Calculations on AsLa₂O₂ (I4/mmm, no. 139) with DFT-r2SCAN yield a cell volume V of 215.0 Å³, a number of atoms in the cell of 10 and a volume per atom of 21.50 Å³.
Calculations on AlCaGa₃O₇ (P1, no. 1) with MACE-MPA-0+D3(BJ) (machine-learned potential) yield a cell volume V of 322.7 Å³, a number of formula units Z of 2 and a volume per atom of 13.45 Å³.
With DFT-r2SCAN, we obtain for BIr₃Sc (Pm3̄m, no. 221) a cell volume V (Z = 1) of 69.80 Å³ and a volume per atom of 13.96 Å³.
With DFT-r2SCAN, we obtain for AlCuSe₄Si (I4̄, no. 82) a cell volume V of 325.5 Å³ and a number of formula units Z of 2.
With Stillinger-Weber (force field), we obtain for Cd2SSe (Pmc21) a cell volume V of 209.8 Å³ and a number of atoms in the cell of 8.
Calculations on cubic GaP with rev-vdW-DF2 yield a cell volume V (Z = 4) of 165.0 Å³.
Calculations on BaMo₂O₆Pb (Fm3̄m, no. 225) with DFT-PBEsol yield a cell volume V of 508.8 Å³ and a number of formula units Z of 4.
With rev-vdW-DF2, we obtain for BrIn₂P (P6̄m2, no. 187) a cell volume V of 285.0 Å³ and a number of atoms in the cell of 8.
Calculations on GeMgO₃ (Cm, no. 8) with DFT-PBE yield a cell volume V (Z = 4) of 224.7 Å³.
Calculations on Pb2STe (P2/m) with DFT-HSE06 yield a cell volume V of 123.7 Å³, a number of atoms in the cell of 4 and a volume per atom of 30.92 Å³.
With DFT-PBE, we obtain for kesterite-type Cu₂Se₄SnZn a cell volume V (16 atoms) of 383.6 Å³.
With DFT-r2SCAN, we obtain for PbBiSbTe4 (R-3m) a cell volume V (hexagonal axes) of 1479 Å³ and a number of atoms in the cell of 42.
With r2SCAN+U, we obtain for Cs4BaNp3O12 (Im-3m) a cell volume V (Z = 2) of 717.6 Å³ and a volume per atom of 17.94 Å³.
Calculations on Zr5NbN6 (C2/m) with DFT-r2SCAN yield a cell volume V of 283.9 Å³ and a number of formula units Z of 2.
Calculations on FePt (P4/nmm, no. 129) with PET-OMat-S (machine-learned potential) yield a cell volume V of 55.80 Å³, a number of atoms in the cell of 4 and a volume per atom of 13.95 Å³.
With r2SCAN+SOC, we obtain for PdCl4 (I41md) a cell volume V (Z = 4) of 457.9 Å³.
With LAK, we obtain for B₂CeCo₃ (P6/mmm, no. 191) a cell volume V (Z = 1) of 70.02 Å³.
With DFT-r2SCAN, we obtain for Ca₂SiSnTe₆ (C2/m, no. 12) a cell volume V of 5434 Å³, a number of formula units Z of 16 and a volume per atom of 33.96 Å³.
Calculations on Al₂As₅B₄P (Cm, no. 8) with r2SCAN+rVV10 yield a cell volume V (24 atoms) of 386.9 Å³.
With DFT-PBEsol, we obtain for CdS (R3m, no. 160) a cell volume V (hexagonal axes) of 444.6 Å³ and a number of formula units Z of 9.
With DFT-r2SCAN, we obtain for Ag₂Ir₂O₅ (Cmc2₁, no. 36) a cell volume V (36 atoms) of 433.1 Å³.
Calculations on Ba₂Sb (I4/mmm, no. 139) with DFT-PBE yield a cell volume V (Z = 4) of 532.5 Å³ and a volume per atom of 44.38 Å³.
Calculations on Ge₃HfO₈ (Cmmm, no. 65) with PET-MAD-S 1.6 (machine-learned potential) yield a cell volume V (24 atoms) of 242.8 Å³.
With PET-OMAD-S (machine-learned potential), we obtain for Ga₃Ge₂H₃SiSr₃ (R3, no. 146) a cell volume V (hexagonal axes, Z = 3) of 661.6 Å³ and a volume per atom of 18.38 Å³.